r²SCAN+SOC run on La₃AsPSe [C2/c, No. 15] finished: unit cell volume (Z = 4) = 688.2 Å³
PBEsol run on Li₂CrF₆ [P4₂/mnm, No. 136] finished: unit cell volume = 184.5 Å³, number of formula units Z = 2
revM06 run on SrPbN2 [I-42d] finished: unit cell volume = 287.8 Å³, number of atoms in the cell = 16, volume per atom = 17.99 Å³
PET-MAD-S 1.6 (machine-learned potential) run on NbMo₃ [Cmmm, No. 65] finished: unit cell volume = 130.3 Å³, number of atoms in the cell = 8
rev-vdW-DF2 run on ZrSn₂S₆ [P3̄m1, No. 164] finished: unit cell volume (Z = 1) = 205.1 Å³, volume per atom = 22.79 Å³
r2SCAN run on ThTi₆N₂ [I4/mmm, No. 139] finished: unit cell volume = 276.5 Å³, number of atoms in the cell = 18, volume per atom = 15.36 Å³
PBEsol run on Ta₂GaN [P6₃/mmc, No. 194] finished: unit cell volume (Z = 2) = 107.6 Å³
rev-vdW-DF2 run on B₂NP [P6̄m2, No. 187] finished: unit cell volume (Z = 1) = 49.13 Å³
PBE0+SOC run on RbNa₂AgS₂ [Pnnm, No. 58] finished: unit cell volume (12 atoms) = 350.3 Å³, volume per atom = 29.19 Å³
r2SCAN run on Hf₃Sb [Pm3̄m, No. 221] finished: unit cell volume (Z = 1) = 85.43 Å³
r2SCAN run on Ba₂SrSTeSe [Pm, No. 6] finished: unit cell volume = 430.9 Å³, number of formula units Z = 2
r2SCAN run on FePSe [P21/c] finished: unit cell volume = 173.0 Å³, number of formula units Z = 4